| Compound | Space group | Case | Theory | Remark | Result | measured |
|---|---|---|---|---|---|---|
| AgCu$_2$Pd | No. 123 | - | DFT (r2SCAN) | - | interband ε2 (3 eV) 9.0; interband ε2 (5 eV) 4.8 | - |
| strontium hexaferrite | No. 194 | - | r2SCAN with spin–orbit coupling | - | spin magnetisation 0.67 T | saturation magnetisation = 0.459 T |
| L12 Fe3Pt | Pm-3m | +1% biaxial strain in the (111) plane | EAM (force field) | - | energy relative to the unstrained cell 2.109 meV/atom; mean in-plane stress, positive in tension 2.767 GPa | - |
| Al$_3$InPd$_4$ | No. 146 | - | DFT (r2SCAN) | - | permittivity at 633 nm (ε1) -3.6; permittivity at 633 nm (ε2) 17 | - |
| C$_{14}$H$_{14}$CoN$_2$O$_8$ | No. 2 | - | r2SCAN+rVV10 and HSE06 | - | electronic permittivity 3.23; ionic permittivity 1.47; refractive index 1.80; birefringence 0.606; reflectance below the gap 0.081; electronic polarisability 34.6 Å³ per formula unit | - |
| ZnPd$_8$As$_2$ | No. 8 | - | DFT (r2SCAN) | - | volume 15.3 Å³/atom | - |
| Al$_5$Cu$_3$La$_2$ | No. 72 | - | DFT (r2SCAN) | - | bulk modulus 87 GPa | - |
| Cs4Zn2PbGe | Amm2 | - | r2SCAN shifted to the HSE06 gap | - | refractive index at long wavelengths 3.13; electronic permittivity 9.78; refractive index at 589 nm 3.22; birefringence at long wavelengths 0.696; birefringence at 589 nm 0.704; onset of direct absorption at 1 per μm 1.12 eV | - |
| AgCu$_3$Nb$_6$ | No. 38 | (010) plane strained biaxially by -0.75% | DFT (PBEsol) | - | volume 15.7 Å³/atom | - |
| Pd7InBi2P2 | I4/mmm | - | DFT (r2SCAN) | - | elastic constant (C11) 159 GPa; elastic constant (C12) 112 GPa; elastic constant (C13) 83.0 GPa; elastic constant (C33) 174 GPa; elastic constant (C44) 25.5 GPa; elastic constant (C66) 74.6 GPa | - |
| a-ZrO$_2$/BaPt interface | - | - | r2SCAN with HSE06 band edges | a learned potential made the glass; doubtful | hole barrier 4.334 eV | - |
| GaInCaO$_4$ | No. 62 | - | DFT (r2SCAN) | - | density 5.18 g/cm³; cohesive energy 5.01 eV/atom | - |